Simulation summary

NaAg2GaCl6 (R3) by G0W0+BSE -> refractive index at 589 nm with excitons 1.928
La2 N1 O1 (R-3m, no. 166) by DFT (r2SCAN) -> formation energy -2.38 eV per atom